Calculated properties

| crystal | symmetry | case | method | remark | result |
|---|---|---|---|---|---|
| Mg2(BO3)F | No. 62 | hole carriers | HSE06 + SOC | The holes are so heavy that they may hop rather than move in bands, which the calculation assumes | Seebeck coefficient at 300 K (doping 1e+18 per cm³) 824 μV/K; Seebeck coefficient at 300 K (doping 1e+19 per cm³) 626 μV/K; Seebeck coefficient at 300 K (doping 1e+20 per cm³) 427 μV/K; Seebeck coefficient at 300 K (doping 1e+21 per cm³) 227 μV/K |
| RbNdO2 | No. 166 | hole carriers | r2SCAN + SOC | - | Seebeck coefficient at 300 K (doping 1e+18 per cm³) 806 μV/K; Seebeck coefficient at 300 K (doping 1e+19 per cm³) 608 μV/K; Seebeck coefficient at 300 K (doping 1e+20 per cm³) 411 μV/K; Seebeck coefficient at 300 K (doping 1e+21 per cm³) 228 μV/K |
| SrTeS2 | No. 15 | hole carriers | HSE06 + SOC | - | Seebeck coefficient at 300 K (doping 1e+18 per cm³) 714 μV/K; Seebeck coefficient at 300 K (doping 1e+19 per cm³) 516 μV/K; Seebeck coefficient at 300 K (doping 1e+20 per cm³) 318 μV/K; Seebeck coefficient at 300 K (doping 1e+21 per cm³) 124 μV/K |
| TiP-type HfP | P63/mmc | holes | r2SCAN + SOC | The undoped crystal's own electrons and holes change the coefficient by 10 μV/K or more up to 10²¹ per cm³ at 300 K, up to 10²¹ at 600 K and up to 10²¹ at 900 K, and the second set's often at heavier doping and lower temperature too. Those values, of which some even have their sign reversed, hang on the overlap, and on giving electrons and holes the same relaxation time. r2SCAN can close a real gap | Seebeck coefficient at 300 K (doping 1e+20 per cm³) -17 μV/K; Seebeck coefficient at 300 K (doping 1e+21 per cm³) -12 μV/K |